Calculated properties

monoclinic Ca₂Os₃B₅ (C2, no. 5) / DFT-r2SCAN / convex hull distance ΔE_hull: 0.0 meV/atom / cohesive energy Ec: 6.39 eV per atom / total density of states (TDOS) at EF: 0.32 per eV per atom / band-structure Sommerfeld coefficient γ_band: 7.7 mJ/(mol K²) / ρ_calc: 8.38 g/cc / formation energy with SOC: -0.428 eV per atom
monoclinic Gd₂Zr₂O₇ (C2/m, no. 12) / DFT-r2SCAN / vibrational entropy S_vib at T = 50 K: 22 J/(mol K) / vibrational entropy S_vib at T = 100 K: 73 J/(mol K) / vibrational entropy S_vib at T = 200 K: 172 J/(mol K) / vibrational entropy S_vib at T = 298 K: 252 J/(mol K) / vibrational entropy S_vib at T = 600 K: 419 J/(mol K) / vibrational entropy S_vib at T = 1000 K: 554 J/(mol K)
trigonal Ti₅VAl₂C₄ (P3̄m1, no. 164) / PBEsol+DMFT / Sommerfeld coefficient γ: 10.48 mJ/(mol K²)
monoclinic Ag₂PO₃F (C2/c, no. 15) / DFT-r2SCAN / constant-volume heat capacity at 50 K: 52.5 J/(mol K) / constant-volume heat capacity at 100 K: 82.6 J/(mol K) / constant-volume heat capacity at 200 K: 113.4 J/(mol K) / constant-volume heat capacity at 298 K: 131.6 J/(mol K) / constant-volume heat capacity at 600 K: 158.2 J/(mol K) / constant-volume heat capacity at 1000 K: 168.0 J/(mol K)